## Br₃Cl (P1̄)
r²SCAN+rVV10 results
average Bader charge of Br: 0.08 e
average Bader charge of Cl: -0.23 e